Calculated properties

crystal & space group & case & method & surface ionisation energy [eV] \\
\hline
monoclinic Ba3IrO6(11-1) surface & #12 & O termination above BaIrO2, from the bulk band edges & HSE06 hybrid DFT & 4.63 \\
orthorhombic SrLu2O4(130) surface & #63 & - & r2SCAN meta-GGA & 4.20 \\
orthorhombic AgAlSeS(110) surface & #24 & S termination above AgAl, from the bulk band edges & HSE06 hybrid DFT & 6.61 \\
monoclinic Ba3MoO6(100) surface & #12 & O termination above Ba, from the bulk band edges & HSE06 hybrid DFT & 4.59 \\
rhombohedral SiSbSe3 & #148 & sheet, 1L & r2SCAN+D3(BJ) & 5.56 \\
monoclinic C14H14MnN10(100) surface & #14 & H (out of HN) termination above C, N, H, C, C, H, H, C, C, H, C, C, H, H, N, N, H, H, C, C, H, C, C, H, H, C, C, H, N, C, N, N, HN and Mn, from the bulk band edges & HSE06 hybrid DFT & 5.29 \\
MgSiAsP & Cc & (010) surface, ending in As over Mg, from the bulk band edges & HSE06 hybrid DFT & 5.65 \\
LiBiPd2O4 & P4/nmm & (001) surface & r2SCAN meta-GGA & 3.38 \\
Sc2(CN2)3 & R-3c & (10-11) surface, ending in CN2 over N, from the bulk band edges & HSE06 hybrid DFT & 7.92 \\
rhombohedral HgGa4As4S(11-20) surface & #160 & HgGa4As4S termination above HgGa4As4S, from the bulk band edges & r2SCAN meta-GGA & 5.24 \\
tetragonal BaAg2O2(100) surface & #141 & half a plane of Ag termination above BaAgO2, from the bulk band edges & r2SCAN meta-GGA & 4.16 \\
SnNb(PO4)3 & R3c & (11-20) surface, ending in 4 O over P and 2 P, from the bulk band edges & r2SCAN meta-GGA & 10.81 \\
orthorhombic SnVO4(110) surface & #65 & O termination above V, from the bulk band edges & r2SCAN+U & 6.86 \\
Bi4As2Se3 & P-3m1 & (0001) surface & r2SCAN+rVV10 & 5.87 \\
monoclinic CdGeAsP(010) surface & #9 & P termination above Ge, from the bulk band edges & HSE06 hybrid DFT & 5.33 \\
CsFe3(SeO3)2F6 & P-3m1 & (11-22) surface, ending in O over half a plane of F, O, half a plane of Se, Fe, half a plane of F, F, O, O, CsFe and O, from the bulk band edges & r2SCAN+U & 7.76 \\